Simulation summary

compound  space group  theory  result
Li5PuO5  C2/m, No. 12  r2SCAN meta-GGA  magnitude of the Pu spin magnetic moment with spin-orbit coupling 2.50 μ_B
Ni3Pt2  P-1, No. 2  r2SCAN meta-GGA  magnitude of the Ni spin magnetic moment with spin-orbit coupling 0.91 μ_B; magnitude of the Pt spin magnetic moment with spin-orbit coupling 0.31 μ_B; net spin moment μ_S from a spin-orbit calculation 3.12 μB per formula unit